Computed values

formula; symmetry; case; theory; remark; result
ZrSiO4; I41/amd; N on O's site next to P on Si's site; PBE0; the host may rearrange around N_O–P_Si(+3); charge-state transition level (+3/+2) referenced to the VBM 0.97 eV
AgYBaSe₃; Cmcm; Se vacancy (VSe), site 8f at 0 0.36 0.05; HSE06; further charges may be stable; "charge-state transition level (+2/+1) referenced to the VBM 0.85 eV; charge-state transition level (+2/+1) under the CBM 1.22 eV; charge-state transition level (+1/0) referenced to the VBM 1.19 eV; charge-state transition level (+1/0) under the CBM 0.88 eV"
amorphous N-Si (42.9 at.% Si, balance N); -; Si-site Ir (IrSi), mean over sites; HSE06; "this method failed its lab check in oxides; a learned potential made the glass"; "charge-state transition level (-2/-3) referenced to the VBM 3.27 eV; charge-state transition level (-2/-3) under the CBM 0.94 eV; charge-state transition level (-1/-3) referenced to the VBM 3.09 eV; charge-state transition level (-1/-3) under the CBM 1.12 eV"
layered hexagonal MoMgN₂; -; interstitial H atom (Hᵢ); DD-RSH-CAM; further charges may be stable; "charge-state transition level (+1/0) referenced to the VBM 0.89 eV; charge-state transition level (+1/0) under the CBM 0.37 eV"